First-principles data

MnVF₄ in P2/m, temperature: 300; Boltzmann equation in r2SCAN+U (remark: without scattering by spins); mean lattice thermal conductivity at 300 K by the Boltzmann equation in r2SCAN+U 5.58 W/(m K); lattice thermal conductivity in r2SCAN+U at 300 K in the worst direction 2.92 W/(m K); ratio of the lattice thermal conductivity in r2SCAN+U at 300 K in the best direction to that in the worst 3.1